Computed values

According to LDA, trigonal Hg₃Zn₃SeTe₅ [P3m1] has a unit cell volume of 355.2 Å³ and a number of formula units Z of 1. At the r2SCAN+rVV10+SOC level, trigonal Ca₂RuZn₆ [P3̄m1] shows a unit cell volume (Z = 1) of 158.9 Å³. At the r2SCAN level, monoclinic LiFeBr₂I₂ [C2] shows a unit cell volume of 434.7 Å³ and a number of atoms in the cell of 12. According to PBEsol, Nb2S5 [P2/m] has a unit cell volume (7 atoms) of 166.6 Å³. At the r2SCAN level, monoclinic Fe₃Si₄ [C2/m] shows a unit cell volume of 183.8 Å³ and a number of formula units Z of 2. At the r2SCAN level, rhombohedral Ag₂I₃ [R3̄c] shows a unit cell volume (hexagonal axes, Z = 6) of 968.2 Å³. At the PBEsol level, MgZnSi2Sb4 [I-4] shows a unit cell volume (16 atoms) of 455.6 Å³. At the PBEsol+D3(BJ) level, CsCaCl3 [P4/mbm] shows a unit cell volume of 287.3 Å³ and a number of atoms in the cell of 10. According to PBEsol, tetragonal SnGeSi₆ [P4̄2m] has a unit cell volume of 175.3 Å³ and a number of formula units Z of 1. According to r2SCAN, Al2Ti2SiO9 [C2/c] has a unit cell volume (56 atoms) of 516.9 Å³. At the r2SCAN+U level, Sc2GaTiO5 [Cm] shows a unit cell volume (144 atoms) of 1917 Å³. According to PBEsol, orthorhombic V₃MoSi₂ [Cmmm] has a unit cell volume of 157.3 Å³, a number of formula units Z of 2 and a volume per atom of 13.11 Å³. At the rVV10 level, monoclinic Bi₂SSeCl₂ [Cm] shows a unit cell volume (12 atoms) of 351.8 Å³ and a volume per atom of 29.32 Å³. At the r2SCAN+rVV10 level, orthorhombic LaTeI [Pnma] shows a unit cell volume of 421.2 Å³ and a number of formula units Z of 4. According to HISS, rhombohedral Ga₄BNP₄ [R3m] has a unit cell volume (hexagonal axes) of 491.4 Å³, a number of formula units Z of 3 and a volume per atom of 16.38 Å³. At the PBE+U level, hexagonal Eu₃Co₁₁C₄ [P6/mmm] shows a unit cell volume (Z = 1) of 216.5 Å³. According to vdW-DF-cx, orthorhombic ordered Cd₀.₅Zn₀.₅Bi₂ [F222] has a unit cell volume (24 atoms) of 778.7 Å³. At the HSE06+D3(BJ) level, triclinic HfZrTiTeS₅ [P1] shows a unit cell volume of 196.1 Å³ and a number of formula units Z of 1. At the r2SCAN+rVV10 level, tetragonal Ag₂HgSnTe₄ [I4̄] shows a unit cell volume (16 atoms) of 533.4 Å³. According to revTPSS, trigonal VTa₃Nb₂C₆ [P3m1] has a unit cell volume (12 atoms) of 129.6 Å³. According to r2SCAN, monoclinic Ti₄Nb₂C₃As₃ [C2/c] has a unit cell volume of 653.3 Å³ and a number of atoms in the cell of 48. At the r2SCAN level, rhombohedral AlBAs₂ [R3m] shows a unit cell volume (hexagonal axes, Z = 3) of 219.6 Å³ and a volume per atom of 18.30 Å³. According to PBEsol, cubic CaSi₂ [Fm3̄m] has a unit cell volume (Z = 4) of 275.8 Å³. According to r2SCAN+rVV10, rhombohedral K₃Pu₃GeS₈ [R3̄m] has a unit cell volume (hexagonal axes, Z = 3) of 1220 Å³. At the r2SCAN level, orthorhombic CsRbAu [Pnma] shows a unit cell volume of 557.0 Å³, a number of atoms in the cell of 12 and a volume per atom of 46.42 Å³. According to r2SCAN+rVV10, C4H7BrINS2 [Cc] has a unit cell volume of 880.0 Å³, a number of formula units Z of 4 and a volume per atom of 13.75 Å³. At the HSE06 level, L12 TiAl3 [Pm-3m] shows a unit cell volume (Z = 1) of 61.95 Å³. At the PET-OMat-S (machine-learned potential) level, cubic Mo₆GaSb [Pm3̄] shows a unit cell volume (Z = 1) of 127.6 Å³. According to PET-OMAD-S (machine-learned potential), monoclinic GeSi₂N₄ [Pm] has a unit cell volume of 155.1 Å³, a number of formula units Z of 2 and a volume per atom of 11.08 Å³. At the PBE level, monoclinic In₂AlAsSb₂ [Pm] shows a unit cell volume (Z = 2) of 383.4 Å³. According to PBEsol, trigonal CsLiHgF₆ [P3̄1c] has a unit cell volume (Z = 2) of 333.8 Å³ and a volume per atom of 18.54 Å³. According to GFN1-xTB (tight binding), rhombohedral Pb₃SnSe₃Te [R3m] has a unit cell volume (hexagonal axes) of 622.5 Å³, a number of atoms in the cell of 24 and a volume per atom of 25.94 Å³.